At the r²SCAN level, Sc2MgFeC (P4/mmm) shows a reflectance (450 nm) of 46 %, a reflectance (550 nm) of 44 %, a reflectance (633 nm) of 49 % and a reflectance (650 nm) of 48 %.
At the r2SCAN+rVV10 level, rhombohedral SrSn2P2 (R-3m) shows a nearest neighbours (Sn–P) of 2.71 Å and a nearest neighbours (Sr–P) of 3.07 Å.
At the LAK level, cubic BeZrIrAl (F-43m) shows an onset of strong absorption (10 per μm) of 1.513 eV, a reflectance at 589 nm of 50.54 %, a refractive index at 589 nm of 5.038, an extinction coefficient at 589 nm of 2.070, a refractive index at 193 nm of 1.633 and an extinction coefficient at 193 nm of 2.387.
According to r2SCAN+rVV10, orthorhombic ZrSn2Se4 (Pbam) has a density of 5.37 g/cm³, an energy above competing phases of 38 meV/atom and a cohesive energy of 4.30 eV/atom.